DFT results

GGA-PBEsol gives Hg3 N4 W1 (space group I-42m) a unit cell volume of 252.4 Å³, a number of formula units Z of 2 and a volume per atom of 15.77 Å³.
AM05 gives Si7Ge (space group P-43m) a unit cell volume of 163.4 Å³, a number of atoms in the cell of 8 and a volume per atom of 20.42 Å³.
mBEEF gives Ca1 In2 Sb1 (space group P4/mmm) (remark: doubtful: it relaxed to a cell whose proportions differ from the given one's by over 8%) a unit cell volume (Z = 1) of 106.8 Å³.
r²SCAN predicts that ScCoSi (space group Pnma) has a unit cell volume (Z = 4) of 174.1 Å³.
GGA-PBEsol predicts that MoAlO4 (space group Cmmm) has a unit cell volume (Z = 2) of 118.0 Å³.
PET-OMAD-S (machine-learned potential) predicts that Li2 O6 Sb1 Ta1 (space group R-3) has a unit cell volume (hexagonal axes) of 316.2 Å³, a number of formula units Z of 3 and a volume per atom of 10.54 Å³.
SevenNet-l3i5 (machine-learned potential) predicts that LaNi2In (space group R-3m) has a unit cell volume (hexagonal axes, Z = 3) of 241.0 Å³.
HSE gives Cu1 La2 O6 Ti1 (space group Pmc21) a unit cell volume (40 atoms) of 498.0 Å³.
GGA-PBE predicts that thortveitite-type Y2Si2O7 has a unit cell volume (Z = 2) of 293.1 Å³.
r2SCAN+U gives F6 K3 Ni1 (space group P21/c) a unit cell volume of 316.4 Å³, a number of formula units Z of 2 and a volume per atom of 15.82 Å³.
PET-OMAD-S (machine-learned potential) predicts that Cd2 Mg2 Se1 Te3 (space group Fmm2) has a unit cell volume of 1024 Å³ and a number of formula units Z of 4.
GGA-PBEsol gives F8 Hg1 Mg3 (space group C2/m) a unit cell volume of 294.2 Å³, a number of atoms in the cell of 24 and a volume per atom of 12.26 Å³.
r²SCAN gives Co2 Cu1 Sc2 Zn5 (space group P4/mbm) a unit cell volume of 293.4 Å³ and a number of atoms in the cell of 20.
r²SCAN gives Li1 N1 Sr1 (space group P42/mmc) a unit cell volume (6 atoms) of 107.9 Å³.
r²SCAN gives As2 Be2 Mg1 (space group P-3m1) a unit cell volume (5 atoms) of 79.35 Å³.
r²SCAN gives Fe3 Nb2 Pt4 (space group C2/m) a unit cell volume (18 atoms) of 265.7 Å³.
SevenNet-0 (machine-learned potential) predicts that Al1 Nb3 Ru4 (space group Cmmm) (remark: doubtful: it relaxed to a cell whose proportions differ from the given one's by over 8%) has a unit cell volume of 246.1 Å³, a number of atoms in the cell of 16 and a volume per atom of 15.38 Å³.
GGA-PBEsol gives NaAgCl2 (space group P4/mmm) a unit cell volume (4 atoms) of 83.10 Å³.
vdW-DF3-opt1 gives Li3 S4 Sb1 (space group I-42m) a unit cell volume (16 atoms) of 340.4 Å³ and a volume per atom of 21.28 Å³.
GGA-PBEsol gives rock-salt CdO a unit cell volume of 103.2 Å³ and a number of formula units Z of 4.
DFT-LDA predicts that Mg1 S2 Te2 Zn3 (space group R3m) has a unit cell volume (hexagonal axes) of 570.0 Å³ and a number of formula units Z of 3.
r2SCAN+rVV10 predicts that Bi2 O6 Sr1 (space group P-31m) has a unit cell volume (9 atoms) of 142.1 Å³.
r2SCAN+rVV10 predicts that MgTeO4 (space group Pnc2) has a unit cell volume of 130.3 Å³, a number of formula units Z of 2 and a volume per atom of 10.86 Å³.
r2SCAN+rVV10 predicts that Mo3 Te8 W1 (space group Pmm2) has a unit cell volume of 309.6 Å³ and a number of formula units Z of 1.